Computed values

Formula & Symmetry & Theory & Result \\
\hline
K$_{2}$PbP$_{4}$O$_{12}$ & I-4, #82 & r²SCAN & Kurtz–Perry effective second-harmonic generation coefficient d$_{KP}$ 0.19 pm/V; largest second-harmonic generation d coefficient for all-parallel polarisations 0.26 pm/V; Miller's ratio 0.046 pm/V \\
cubic Hf3N4 & I-43d & r²SCAN & Kurtz–Perry effective second-harmonic generation coefficient d$_{KP}$ 4.66 pm/V; largest second-harmonic generation d coefficient for all-parallel polarisations 6.37 pm/V; n 3.177; Miller's ratio 0.006 pm/V \\
Sr$_{3}$V$_{2}$O$_{8}$ & R-3m, #166 & r²SCAN & Kurtz–Perry effective second-harmonic generation coefficient d$_{KP}$ 0.00 pm/V; largest second-harmonic generation d coefficient for all-parallel polarisations 0.00 pm/V \\
Sr$_{4}$Al$_{6}$CrO$_{16}$ & I-4m2, #119 & r²SCAN & Kurtz–Perry effective second-harmonic generation coefficient d$_{KP}$ 0.73 pm/V; largest second-harmonic generation d coefficient for all-parallel polarisations 1.00 pm/V; Miller's ratio 0.167 pm/V \\